Computed values

| Crystal | Symmetry | Functional | Result |
|---|---|---|---|
| Al1 In3 N5 Y1 | Imm2 | SevenNet-l3i5 (machine-learned potential) | average volume per atom 15 A^3/atom |
| Ca1 F6 Ni1 | R-3 | r2SCAN+U | second-order elastic constant C15 16.4 GPa |
| S6 Sc1 Sr2 U1 | P2_1/c | r2SCAN meta-GGA | computed Eg^dir 1.34 eV; computed band gap with SOC 1.14 eV |
| B3 F5 O2 | P2_1 | r2SCAN meta-GGA | static dielectric constant 3 |